Computed values

## Ca2NiPd4Ge3 (P-4m2)
r2SCAN meta-GGA results
quadrupole coupling size (Ni): 5.78 MHz
highest NQR line (Ni): 2.89 MHz

## LiBeBO3 (P-1)
diffusion Monte Carlo on cohesion (with LDA's fixed nodes, against r2SCAN) results
correction by diffusion Monte Carlo to the cohesive energy: -0.06 eV per atom

## Cr2Rh3 (I4/mmm)
r2SCAN meta-GGA results
elastic constant (C11): 389 GPa
elastic constant (C12): 65.4 GPa
elastic constant (C13): 150 GPa
elastic constant (C33): 297 GPa
elastic constant (C44): 158 GPa
elastic constant (C66): 76.5 GPa

## Cu2InAlSeS3 (P1), at 300 K
r2SCAN meta-GGA results
lattice thermal conductivity (a): 5.7 W/(m K)
lattice thermal conductivity (b): 5.5 W/(m K)
lattice thermal conductivity (c): 5.5 W/(m K)

## SrCaO2 (110) surface (P4/mmm), 12.4 Å film
DFT-LDA results
surface ionization energy: 3.48 eV

## antiperovskite Ca3BiN (Pm-3m)
r2SCAN meta-GGA results
highest polar longitudinal frequency: 409 cm-1

## Ca5N2S2 (C2/m)
r2SCAN meta-GGA results
mean electron mass: 0.41 electron masses

## Ag4Al (C2/m), Zn substituting for Ag, 1 in 24
DFT (PBEsol) results
substitution energy: -0.06 eV

## LuNbO4 (010)/hexagonal CdSe (11-20) interface
r2SCAN+rVV10 results
work of separation: 0.523 J/m²
shortest distance across: 2.38 Å
interface dipole: -0.0246 eV

## Ag6CuF8 (C2/m)
r2SCAN shifted to the HSE06 gap results
theoretical onset above band gap: 0.87 eV
onset of direct absorption at 10 per μm: 3.66 eV
direct absorption at 589 nm: 0.00 per μm
efficiency of an ideal solar cell 0.5 μm thick by direct absorption: 5.9 %

## TaSe4 (P4/mcc)
r2SCAN+rVV10 results
shear modulus: 41 GPa
Young's modulus: 100 GPa

## Na3UGe2Se6 (C2/m)
r2SCAN+rVV10 results
sizes of spin moments (with spin-orbit coupling, U): 1.22 μB